Simulation summary

Sc2CdN (space group Cmcm, #63)
functional: r²SCAN
vF (rms): 2.97 10⁵ m/s
plasma energy along the a direction: 3.86 eV
ωp (E ∥ b): 1.33 eV
ωp,c: 2.23 eV